Calculated properties

Sc6Sn2BiTe3 in C2/m was studied in r2SCAN+rVV10, where its Te 5p contribution to N(EF) in states per eV per Te atom equals 0.049.
Li7NbO6 in R3 was studied in r2SCAN, where its niobium 4d occupation number per atom equals 2.6, its occupied Nb 4d band center relative to the valence band maximum equals -3.24 eV, its oxygen 2p occupation number per atom equals 5.2 and its occupied O 2p band center relative to the valence band maximum equals -1.59 eV.
GeH4 in P212121 was studied in HSE06, where its theoretical band gap Eg equals 7.2 eV.
Pt5Au in P4/mmm (+2.4% isotropic strain within the (001) plane) was studied in optB88-vdW, where its near-Fermi-level density of states (DOS, window half-width ≈ 0.2 eV) equals 1.523 states/eV per atom and its mean in-plane normal stress in the tension-positive convention equals 2.460 GPa.
NaOs(PO4)2 in C2/m was studied in r2SCAN, where its energy above the convex hull equals 35 meV/atom, its crystal binding energy relative to isolated atoms equals 5.18 eV per atom, its volumetric mass density equals 4.39 g/cm^3 and its formation energy with SOC equals -1.960 eV per atom.
Within r2SCAN+rVV10, In8Te (01-13) in P-3m1 is found to have a specific surface energy of 0.5 J/m2.
Ga2Se5 in C2/m was studied in rev-vdW-DF2, where its volumetric mass density equals 5.08 g/cm^3 and its E_compound − E_competing phases equals 20 meV/atom.
Within r2SCAN with HSE06 band edges, interstitial H in RuIn3 in P42/mnm is found to have a no. of unpaired electrons for defect charge +1 of 0.00 and a no. of unpaired electrons for defect charge 0 of 1.
Within rev-vdW-DF2, Y3Mg2Al in P4/mmm is found to have a volume per atom of 26 Å³/atom.
HfTi2C3 in P3m1 was studied in DD-RSH-CAM, where its theoretical smallest direct gap equals 0.958 eV.
Within r2SCAN+rVV10, C5H15NO7P2 in P-1 is found to have an elastic modulus c24 of 1.9 GPa, an elastic modulus c25 of -1.0 GPa, an elastic modulus c26 of -2.7 GPa, an elastic modulus c34 of -3.1 GPa, an elastic modulus c35 of -0.8 GPa and an elastic modulus c36 of 2.3 GPa.
Within HSE06 + SOC, conduction electrons in BaPb in Cmcm is found to have a Seebeck coefficient α for a doping density of 1e+18/cm³ at 900 K of -18 μV/K, a Seebeck coefficient α for a doping density of 1e+19/cm³ at 900 K of -18 μV/K, a Seebeck coefficient α for a doping density of 1e+20/cm³ at 900 K of -20 μV/K and a Seebeck coefficient α for a doping density of 1e+21/cm³ at 900 K of -31 μV/K.
Within LAK, ordered Al0.5Ga0.5 in R-3m (-1.5% (0001) biaxial strain, out-of-plane dimension fixed) is found to have a near-Fermi-level density of states (DOS, window half-width ≈ 0.2 eV) of 0.358 states/eV per atom and a mean carrier speed at the Fermi energy of 15.14 10⁵ m/s.
MgHf2Ga9 in P4/mmm was studied in r2SCAN, where its E_f equals -0.2 eV per atom.
Within r2SCAN, Y4Cu2ZnAl in R-3m is found to have a Zn NQCC (absolute value) of 3.63 MHz, a highest Zn NQR frequency of 1.09 MHz, a principal EFG component Vzz at the Al site of -0.35 ×10²¹ V/m², a ηQ(Al) of 0.00, an Al NQCC (absolute value) of 1.24 MHz and a highest Al NQR frequency of 0.373 MHz.
Within r2SCAN, Mg3Ag2Ga4Al2 in P-3m1 is found to have an unscreened Drude plasma energy of 5.17 eV, a lowest bare plasma energy over all polarisations of 3.76 eV, a lowest plasmon frequency of 13.13 eV, a plasmonic quality factor −ε1/ε2 at 633 nm of 0.20, a fraction of incident sunlight absorbed by an opaque specimen of 32 % and a luminous transmittance T_lum for a 10 nm thin film of 11 %.